Computed values

| Compound | Space group | System | Method | Remark | Result | experiment |
|---|---|---|---|---|---|---|
| AgIn5Se4S4 | P-42m | holes | r²SCAN with spin–orbit coupling | The undoped crystal's own electrons and holes change the coefficient by 10 μV/K or more up to 10¹⁸ per cm³ at 600 K and up to 10¹⁹ at 900 K, and the second set's often at heavier doping and lower temperature too. Those values, of which some even have their sign reversed, hang on the gap, and on giving electrons and holes the same relaxation time. r2SCAN usually makes a gap too narrow. HSE06 gives these bands a gap of 1.21 eV | largest ratio of power factor to scattering time at 300 K 20 ×10¹⁰ W/(m K² s); largest ratio of power factor to scattering time at 600 K 39 ×10¹⁰ W/(m K² s); largest ratio of power factor to scattering time at 900 K 50 ×10¹⁰ W/(m K² s) | - |
| La2PtCu3Ga4 | P-4m2 | - | r2SCAN | - | N_5d(EF) of La in states/(eV·La atom) 1.03; N_4f(EF) of La in states/(eV·La atom) 0.085; N_5d(EF) of Pt in states/(eV·Pt atom) 0.40; N_3d(EF) of Cu in states/(eV·Cu atom) 0.15; N_4s(EF) of Ga in states/(eV·Ga atom) 0.041; N_4p(EF) of Ga in states/(eV·Ga atom) 0.58 | - |
| La2Au2Zn3 | C2/m | - | r2SCAN | - | density of states at the Fermi energy including spin-orbit interaction 0.51 per eV per atom | - |
| Ag2Ti4O9 | C2/m | Nb substituting for Ti, 4i Wyckoff site with reduced coordinates (0.39, 0, 0.14) | r²SCAN with HSE06 band edges | further charges may be stable | number of unpaired electrons in the +1 charge state 0.00; number of unpaired electrons in the 0 charge state 1 | - |
| Cu5GaAl2 | I4/mmm | - | r2SCAN | - | average Bader volume per Cu atom 14.3 Å3; average Bader volume per Ga atom 13.5 Å3; average Bader volume per Al atom 7.4 Å3 | - |
| Ca2Ni4AlSi3 | P-4m2 | - | r2SCAN | - | N_3d(EF) of Ca in states/(eV·Ca atom) 0.45; N_3d(EF) of Ni in states/(eV·Ni atom) 0.60; N_3p(EF) of Al in states/(eV·Al atom) 0.48; N_3p(EF) of Si in states/(eV·Si atom) 0.49 | - |
| Ba2Pd3In5 | Ibam | - | r2SCAN | - | number of electrons in occupied 5p states per In atom 2.2; occupied In 5p band center relative to the Fermi level -2.47 eV | - |
| KAlSnSb2 | P3m1 | temperature: 300, bands: hse06, carriers: electrons, doping: 19 | strained cells' levels (r²SCAN, without spin-orbit coupling) | - | electron deformation potential 1.2 eV | - |
| SrIn2Sn | P2_1/m | - | HSE06 | - | computed energy gap including spin-orbit interaction 0.00 eV | - |
| MgBeSe2 | I-42d | Li substituting for Be | r²SCAN with HSE06 band edges | further charges may be stable | (0/−1) thermodynamic transition level above the valence band edge 0.81 eV; (0/−1) thermodynamic transition level below the conduction band edge 2.84 eV | - |
| La3GaTe2 | Fddd | - | r²SCAN+rVV10 | - | computed bandgap 0.0 eV | - |
| TlVCl3 | P6_3/mmc | - | r²SCAN+U+rVV10 | - | Bader partial charge averaged over Tl sites 0.81 e; Bader partial charge averaged over V sites 1.41 e; Bader partial charge averaged over Cl sites -0.74 e | - |
| RuAlSi | P-1 | - | r2SCAN | - | absolute value of eQV_zz/h at the aluminum nucleus 5.76 MHz; maximum aluminum nuclear quadrupole resonance (NQR) frequency 1.56 MHz; main component Vzz of the EFG tensor at Si 2.35 ×10²¹ V/m²; Si quadrupolar asymmetry parameter ηQ 0.97 | - |
| orthorhombic calcium zirconate | - | - | revPBE+D3 | - | isotropic shear modulus 88.6 GPa; E_iso 223 GPa; polycrystalline Poisson's ratio ν 0.257; C11 294 GPa; C12 84.8 GPa; C13 111 GPa | Young's modulus 180 GPa (ceramic) |
| Ti4MoIr5 | P4/mmm | - | r2SCAN | - | average interband ε₂ between 800 and 2500 nm 19 | - |
| TaMo2 | Fd-3m | - | LDA | doubtful: it includes the strain energy of another functional's geometry | formation energy from the elements 0.1 eV/atom | - |